With r²SCAN, we obtain for monoclinic Ca₄Ni₂CuC₅ [C2/m] an energy above the convex hull of 24 meV atom⁻¹, a cohesive energy of the solid of 5.20 eV/atom, a DOS at the Fermi level of 0.18 per eV per atom, a bare Sommerfeld coefficient of 5.0 mJ/(mol K²) and a mass density of 3.52 g/cm³.
With r²SCAN, we obtain for tetragonal Ni₄Rh₄Cu [I4/mmm] an energy above the convex hull of 35 meV atom⁻¹, a cohesive energy of the solid of 4.89 eV/atom, a DOS at the Fermi level of 1.00 per eV per atom, a bare Sommerfeld coefficient of 21.15 mJ/(mol K²) and a mass density of 10.62 g/cm³.
Calculations on orthorhombic Ti₈MnSi₂ [Immm] with r²SCAN yield an energy above the convex hull of 79 meV atom⁻¹, a cohesive energy of the solid of 4.88 eV/atom, a DOS at the Fermi level of 0.67 per eV per atom, a bare Sommerfeld coefficient of 17.4 mJ/(mol K²) and a mass density of 4.80 g/cm³.
With r²SCAN, we obtain for monoclinic Ce₂PrSmN₄ [P2/m] an energy above the convex hull of 3 meV atom⁻¹, a DOS at the Fermi level of 0.51 per eV per atom, a bare Sommerfeld coefficient of 9.60 mJ/(mol K²), a mass density of 7.87 g/cm³ and a μ_tot (excl. Pr 4f and Sm 4f moments) of 0.00 μB per formula unit.